First-principles data

[r2SCAN and r2SCAN+rVV10] bismuth gallium telluride BiGaTe (space group Pm): refractive index n for polarisation along θ = 75° from z, φ = 0° from x = 2.960, refractive index n for polarisation along θ = 15° from z, φ = 180° from x = 3.054, n (E ∥ b) = 3.464
[r2SCAN meta-GGA] ordered SnSe₀.₇₅S₀.₂₅ (space group Pm): refractive index n for polarisation along θ = 84° from z, φ = 0° from x = 3.684, refractive index n for polarisation along θ = 6° from z, φ = 180° from x = 3.772, n (E ∥ b) = 3.942